[r²SCAN+rVV10] Hf0.58Al0.25Ta0.17O1.96 glass (remark: a learned potential made the glass): lattice vibrational entropy at 300 K = 2.24 k_B per atom, ZPE = 73.6 meV/atom
[PBEsol+DMFT] BiPd2Y [P4/mmm], P4/mmm chemical order, 67% hetero-pairs: Sommerfeld coefficient = 4.788 mJ/(mol K²)
[r2SCAN] Fe3Ta2Si [P63/mmc]: E above hull = 0.0 meV/atom, E_coh = 6.14 eV atom⁻¹, DOS(EF) = 0.98 per eV per atom, γ_band = 13.86 mJ/(mol K²), mass density = 11.71 g/cc, heat of formation with spin-orbit effects included = -0.377 eV atom⁻¹
[r2SCAN] GaCu [C2/m]: E above hull = 11 meV/atom, E_coh = 3.47 eV atom⁻¹, DOS(EF) = 0.23 per eV per atom, γ_band = 1.10 mJ/(mol K²), mass density = 7.96 g/cc
[r2SCAN] Co2La8S [C2/m]: E above hull = 107 meV/atom, E_coh = 4.36 eV atom⁻¹, DOS(EF) = 0.86 per eV per atom, γ_band = 22.3 mJ/(mol K²), mass density = 6.16 g/cc
[r2SCAN] Y4PTeS2 [P2/m]: E above hull = 60 meV/atom, E_coh = 5.49 eV atom⁻¹, DOS(EF) = 0.36 per eV per atom, γ_band = 6.72 mJ/(mol K²), mass density = 5.08 g/cc, heat of formation with spin-orbit effects included = -1.987 eV atom⁻¹
[r2SCAN] V4SiTe4S4 [F-43m]: 50 K vibrational entropy = 40 J/(mol K), 100 K vibrational entropy = 130 J/(mol K), 200 K vibrational entropy = 285 J/(mol K), 298 K vibrational entropy = 396 J/(mol K), 600 K vibrational entropy = 611 J/(mol K), 1000 K vibrational entropy = 774 J/(mol K)
[PBEsol+DMFT] Al2Ti6C, (111) slab, about 14 Å thick, orientation given in the ordered crystal's axes, with cadmium in place of the outermost aluminum: Sommerfeld coefficient = 54.639 mJ/(mol K²)